Computed values

Within r2SCAN, AuCu3-type ScIn3 in Pm-3m is found to have a ρ of 7.14 g/cc, an energy above the convex hull of competing phases of -18 meV atom⁻¹, an energy of cohesion of 3.20 eV/atom and a DOS at the Fermi level of 0.52 per eV per atom. Within LDA, HfTcSi in No. 189 is found to have a ρ of 11.19 g/cc and a DOS at the Fermi level of 0.28 per eV per atom.